{"compound": "Ce1 Na1 Se2", "space_group": "R-3m", "method": "DFT (PBEsol)", "unit cell volume (hexagonal axes) [Å³]": 319.6, "number of atoms in the cell": 12}
{"compound": "Co2 Cu3", "space_group": "R-3m", "method": "r2SCAN meta-GGA", "unit cell volume (hexagonal axes, Z = 3) [Å³]": 169.0}
{"compound": "As4 Be1 Pb2 Zn1", "space_group": "I-4", "method": "BEEF-vdW", "unit-cell volume [Å³]": 421.8, "number of formula units Z": 2}
{"compound": "Sb1 Se1 Te1", "space_group": "C2/m", "method": "DFT (PBEsol)", "volume of the unit cell (12 atoms) [Å³]": 347.6}
{"compound": "B5 N6 Sc1", "space_group": "Amm2", "method": "PBE+D3(BJ)", "unit cell volume [Å³]": 225.4, "number of formula units Z": 2, "volume per atom [Å³]": 9.392}
{"compound": "Mg3RhBi", "space_group": "Pm", "method": "r2SCAN meta-GGA", "conventional cell volume (Z = 2) [Å³]": 212.8}
{"compound": "Al6 Co5 Ru1", "space_group": "Cmmm", "method": "r2SCAN meta-GGA", "conventional cell volume [Å³]": 280.3, "number of formula units Z": 2}
{"compound": "O6 Ta2 W1", "space_group": "P42/mnm", "method": "DFT (PBEsol)", "unit-cell volume [Å³]": 206.0, "number of formula units Z": 2}
{"compound": "Sr2TiPtO6", "space_group": "I4/m", "method": "r2SCAN meta-GGA", "volume of the conventional unit cell [Å³]": 241.8, "number of atoms in the cell": 20}
{"compound": "Ag2 Cu3 In1 Sn2", "space_group": "Pm", "method": "DFT (PBE)", "conventional cell volume [Å³]": 149.2, "number of atoms in the cell": 8, "volume per atom [Å³]": 18.66}
{"compound": "Au1 In2 Ni1", "space_group": "P-3m1", "method": "OFR2", "conventional cell volume [Å³]": 77.38, "number of atoms in the cell": 4, "volume per atom [Å³]": 19.35}
{"compound": "S1 Te3 Zn4", "space_group": "P-43m", "method": "r2SCAN meta-GGA", "volume of the conventional unit cell [Å³]": 209.1, "number of formula units Z": 1, "volume per atom [Å³]": 26.13}
{"compound": "N7 Nb2 Ta2 Ti3", "space_group": "R3m", "method": "PET-OMAD-S (machine-learned potential)", "cell volume (hexagonal axes) [Å³]": 419.6, "number of atoms in the cell": 42}
{"compound": "Cr3 Na3 Se8 Ti1", "space_group": "R-3m", "method": "r2SCAN meta-GGA", "conventional cell volume (hexagonal axes) [Å³]": 985.1, "number of formula units Z": 3, "volume per atom [Å³]": 21.89}
{"compound": "ordered CoI0.75Br2.25", "space_group": "P1", "method": "r²SCAN+rVV10", "unit-cell volume (16 atoms) [Å³]": 472.8}
{"compound": "Ga2 La1 Mg1", "space_group": "Pnma", "method": "r2SCAN meta-GGA", "unit-cell volume [Å³]": 377.6, "number of formula units Z": 4, "volume per atom [Å³]": 23.60}